compound, symmetry, theory, ΔE_hull [meV per atom], atomization energy per atom [eV per atom], DOS(EF) [per eV per atom], Sommerfeld constant without mass enhancement [mJ/(mol K²)], density ρ [g/cm³]
orthorhombic Ba2LaCu4O8, Cmmm, r2SCAN, 0.0, 4.96, 0.14, 5.0, 6.32
rhombohedral EuZr4S8, R-3m, r2SCAN, 0.0, 5.68, 0.38, 11.6, 4.07